Task: estimate the rev-vdW-DF2 result for 1T-TaSe2 in P-3m1.
Answer: lowest zone-centre optic mode frequency (negative when imaginary) 150.1 1/cm

Task: estimate the r2SCAN+D3(BJ) result for tetragonal K2Li2SeTe in P4mm, #99 (-1.2% strain applied along the [110] axis).
Answer: lowest zone-centre optic mode frequency (negative when imaginary) 81.38 1/cm, mean electronic dielectric constant ε∞ 3.962 and n_avg (long-wavelength limit, mean over directions) 1.991

Task: estimate the PET-OMAD-S (machine-learned potential) result for tetragonal Cs2K2Mg4SbAs3 in I4mm, #107 (-1.5% biaxial strain parallel to (001)).
Answer: lowest zone-centre optic mode frequency (negative when imaginary) 53.27 1/cm

Task: estimate the PBEsol result for La4In2O in I4/mmm.
Answer: lowest zone-centre optic mode frequency (negative when imaginary) 52.83 1/cm, phonon contribution to the basal-plane electrical resistivity at 300 K 126.0 μΩ-cm, phonon contribution to the c-axis resistivity at 300 K 92.09 μΩ-cm, electron-phonon coupling strength λ 0.610 and average distance an electron travels between collisions at 300 K 2.400 nm

Task: estimate the PET-OMat-S (machine-learned potential) result for monoclinic FeCo3Ni2 in C2/m, #12.
Answer: lowest zone-centre optic mode frequency (negative when imaginary) 117.1 1/cm

Task: estimate the PET-OMAD-S (machine-learned potential) result for tetragonal Sn8GeSi in I-4, #82.
Answer: lowest zone-centre optic mode frequency (negative when imaginary) 46.45 1/cm

Task: estimate the r2SCAN result for tetragonal TaAu2Cu in P4/mmm, #123.
Answer: lowest zone-centre optic mode frequency (negative when imaginary) 81.68 1/cm

Q: What does SOGGA give for tetragonal LaTeF in P4/nmm, #129?
A: The lowest zone-centre optic mode frequency (negative when imaginary) is 73.77 1/cm.

Q: What does r2SCAN give for monoclinic CuPb2As3 in Cc, #9 (-1.5% biaxial strain parallel to (010))?
A: The lowest zone-centre optic mode frequency (negative when imaginary) is 32.79 1/cm.

Q: What does PET-OMat-S (machine-learned potential) give for monoclinic Pt3AgCu4 in P2/m, #10?
A: The lowest zone-centre optic mode frequency (negative when imaginary) is 62.00 1/cm.

Task: estimate the SevenNet-l3i5 (machine-learned potential) result for Zn4Pd2GaAl in P-6m2.
Answer: lowest zone-centre optic mode frequency (negative when imaginary) 35.34 1/cm

Task: estimate the PBEsol result for tetragonal Cd2SeTe in I-42d, #122.
Answer: lowest zone-centre optic mode frequency (negative when imaginary) 37.01 1/cm, Tr(κL)/3 at 300 K 4.765 W/(m·K), in-plane (⊥ c) lattice thermal conductivity at 300 K 4.686 W/(m·K), lattice thermal conductivity κL along c at 300 K 4.923 W/(m·K) and orientation-averaged phonon thermal conductivity at 300 K for isotopically pure material 4.812 W/(m·K)

Task: estimate the PBEsol result for Al2ZrO5 in Cmcm (+0.5% biaxial strain in the (001) plane).
Answer: lowest zone-centre optic mode frequency (negative when imaginary) 81.69 1/cm, mean electronic dielectric constant ε∞ 3.708 and n_avg (long-wavelength limit, mean over directions) 1.926

Q: What does PET-MAD-S 1.6 (machine-learned potential) give for tetragonal ZrGeO4 (zirconium orthogermanate) in I41/a, #88 (-0.75% biaxial strain parallel to (001))?
A: The lowest zone-centre optic mode frequency (negative when imaginary) is 164.1 1/cm.

Task: estimate the HISS result for LiAlO2 in I-42d.
Answer: lowest zone-centre optic mode frequency (negative when imaginary) 311.8 1/cm

Task: estimate the MACE-MPA-0 (machine-learned potential) result for orthorhombic GaB2P3 in Imm2, #44.
Answer: lowest zone-centre optic mode frequency (negative when imaginary) 123.8 1/cm

Task: estimate the Stillinger-Weber (force field) result for Cd2HgZnTe4 in P3m1.
Answer: lowest zone-centre optic mode frequency (negative when imaginary) 31.13 1/cm

Q: What does r2SCAN give for hexagonal ScN (scandium(III) nitride) in P-6m2, #187 (remark: doubtful)?
A: The lowest zone-centre optic mode frequency (negative when imaginary) is -136.3 1/cm.

Task: estimate the SevenNet-l3i5 (machine-learned potential) result for monoclinic Si4GeSn3 in Cm, #8 (-1% strain applied along the [100] axis).
Answer: lowest zone-centre optic mode frequency (negative when imaginary) 72.69 1/cm

Q: What does PBEsol give for triclinic Ba2Te2SeS in P1, #1 (-2.4% biaxial strain parallel to (001))?
A: The lowest zone-centre optic mode frequency (negative when imaginary) is 33.18 1/cm.

Q: What does PBEsol give for Li2ScO6I in R-3 (at 8 GPa)?
A: The lowest zone-centre optic mode frequency (negative when imaginary) is 132.8 1/cm, the mean electronic dielectric constant ε∞ is 4.101, the n_avg (long-wavelength limit, mean over directions) is 2.025 and the refractive index difference ne − no is 0.039.

Task: estimate the r2SCAN+D3(BJ) result for orthorhombic copper metagermanate in Pmma, #51 (remark: not the ground state; doubtful).
Answer: lowest zone-centre optic mode frequency (negative when imaginary) 54.98 1/cm

Task: estimate the HSE06 result for trigonal Co2Al2Si in P-3m1, #164 (uniaxial strain ∥ [0001]: +2%, transverse dimensions constant).
Answer: lowest zone-centre optic mode frequency (negative when imaginary) 234.7 1/cm

Q: What does r2SCAN give for orthorhombic CoGe2 (cobalt digermanide) in Pnnm, #58?
A: The lowest zone-centre optic mode frequency (negative when imaginary) is 66.35 1/cm.